| crystal | symmetry | functional | result |
|---|---|---|---|
| AgPd2Zn | Fm-3m, #225 | rMS-RPBEl | volume of the unit cell (Z = 4) 240.8 Å³ |
| HfS2 | C2/m, #12 | HSE06+D3(BJ) | volume of the conventional unit cell 257.8 Å³; number of formula units Z 4 |
| ε-MoO3 | - | rVV10 | volume of the unit cell 103.3 Å³; number of formula units Z 2; volume per atom 12.92 Å³ |
| SSeZr | Cmc2_1, #36 | r2SCAN+D3(BJ) | cell volume V 293.1 Å³; number of formula units Z 4; volume per atom 24.43 Å³ |
| Tl4ICl3 | Cm | r2SCAN+rVV10 | unit cell volume 510.7 Å³; number of formula units Z 2 |
| GeO8SiSn2 | Cmmm, #65 | rigid-ion Morse (force field) | volume of the conventional unit cell 248.5 Å³; number of formula units Z 2; volume per atom 10.36 Å³ |
| FeO3Zr | R-3, #148 | PBE+U | cell volume (hexagonal axes) 367.5 Å³; number of formula units Z 6 |
| As2GaIn4P3 | I-4m2, #119 | GGA-PBEsol | unit cell volume (20 atoms) 515.3 Å³ |
| LiSe2Y | P4/mmm, #123 | vdW-DF3-opt1 | unit cell volume (4 atoms) 89.91 Å³ |
| GaInLi2Se2Te2 | Aem2, #39 | r²SCAN | cell volume 905.5 Å³; number of formula units Z 4 |
| YAgCr2O8 | I-4m2 | r2SCAN+U | unit cell volume 320.4 Å³; number of atoms in the cell 24; volume per atom 13.35 Å³ |
| La2Pd2S5 | P4_2/m, #84 | r2SCAN+rVV10 | cell volume V 398.2 Å³; number of atoms in the cell 18 |
| Br4Cs2I2Sn | Imm2, #44 | r2SCAN+rVV10 | unit cell volume 685.8 Å³; number of atoms in the cell 18 |
| Lu7CmMo12O48 | P1, #1 | r²SCAN | conventional cell volume 1372 Å³; number of atoms in the cell 68; volume per atom 20.18 Å³ |
| TiO2-II | Pbcn | LDA | unit cell volume (12 atoms) 119.1 Å³ |
| Au6CaMg5 | P2/m, #10 | r²SCAN | volume of the conventional unit cell 222.7 Å³; number of atoms in the cell 12; volume per atom 18.56 Å³ |
| MgPd5Te | P4/mmm | r²SCAN | cell volume V (7 atoms) 118.8 Å³ |
| Br2H5N | Imm2, #44 | HSE06+D3 | cell volume V 258.6 Å³; number of atoms in the cell 16 |
| La3Si2 | P4/mbm, #127 | LDA | volume of the unit cell (10 atoms) 261.6 Å³ |
| IrRhScSi2 | I-4m2, #119 | rSCAN | conventional cell volume (10 atoms) 155.3 Å³; volume per atom 15.53 Å³ |
| Ag2AlGaS4 | I-4, #82 | r²SCAN | unit-cell volume 341.9 Å³; number of formula units Z 2; volume per atom 21.37 Å³ |
| I8KRb3 | Cm, #8 | r²SCAN | unit cell volume 1221 Å³; number of atoms in the cell 24 |
| Mg2ZnSSe2 | Cmc21 | HSE | unit-cell volume 577.0 Å³; number of formula units Z 4; volume per atom 24.04 Å³ |
| In4PSb3 | Cm, #8 | BEEF-vdW | cell volume V 553.3 Å³; number of atoms in the cell 16 |